First-principles data

monoclinic IrLaO4 [No. 14] | HSE | calculated band gap 0.00 eV
tetragonal ZnMoNb2 [No. 123] | HSEsol | density of states within about 0.2 eV of the Fermi level 0.319 states/eV per atom